Simulation summary

HfAu5 (Cmmm) by r²SCAN → plasma frequency 5.20 eV, rms Fermi velocity 6.78 ×10⁵ m/s, resistivity times mean free path 12.8 ×10⁻¹⁶ Ω m², lowest plasma frequency 4.28 eV, highest plasma frequency 6.14 eV, resistivity times mean free path along best axis 9.39 ×10⁻¹⁶ Ω m²
VIrGe (F-43m, #216) by r²SCAN → rms displacement along one axis at 298 K (V) 0.060 Å, rms displacement along one axis at 298 K (Ir) 0.058 Å, rms displacement along one axis at 298 K (Ge) 0.066 Å